FeV(P2O7)2 (P1) was studied in r2SCAN+U, where its Bader volume averaged over Fe sites equals 7.4 Å³, its Bader volume averaged over V sites equals 6.1 Å³, its Bader volume averaged over P sites equals 2.8 Å³ and its Bader volume averaged over O sites equals 15.7 Å³.

Within r2SCAN meta-GGA, YRu4P12 (Im-3) is found to have a real part of the dielectric function at 633 nm of 20 and an imaginary permittivity ε″ at 633 nm of 12.